Simulation summary

According to r²SCAN, a MnAl2(0 0 1) slab (P4/mmm, No. 123) (remark: on (001), nearest to Al) has a r2SCAN H2(g) dissociative chemisorption barrier of 0.446 eV and a DFT-r2SCAN transition-state energy for bond cleavage in H2 of 0.45 eV.